DFT results

crystal & space group & system & functional & remark & result \\
\hline
SrSnO$_{3}$ & Imma, #74 & strontium monovacancy & hybrid DFT (HSE06) & further charges may be stable; The perfect crystal gains by a distortion that a defect or a carrier set off in another calculation, so it is probably unstable at 0 K, and these numbers are for the undistorted form & triple donor level (3+/2+) above E$_{v}$ 0.08 eV; triple donor level (3+/2+) below E$_{c}$ 3.39 eV; transition level (2+/2−) above E$_{v}$ 0.88 eV; transition level (2+/2−) below E$_{c}$ 2.59 eV \\
grossite (CaAl$_{4}$O$_{7}$) & - & oxygen monovacancy, site multiplicity 4, Wyckoff letter e, coordinates 0 0.47 0.25 & DD-RSH-CAM & further charges may be stable & transition level (2+/0) above E$_{v}$ 5.17 eV; transition level (2+/0) below E$_{c}$ 3.12 eV \\